calcium magnesium cobalt fluoride CaMgCoF6 in P-31c by r2SCAN+U → bulk modulus 83 GPa
Ag-In-Bi compound AgIn12Bi6 in R-3 by SevenNet-0 (machine-learned potential) (remark: doubtful: it relaxed to a cell whose proportions differ from the given one's by over 8%) → bulk modulus 33 GPa
C18H10Te4 in P-1 by SevenNet-0+D3(BJ) (machine-learned potential) → bulk modulus 12 GPa
zinc hexafluoroarsenate in P-1 by r2SCAN+rVV10 → bulk modulus 29 GPa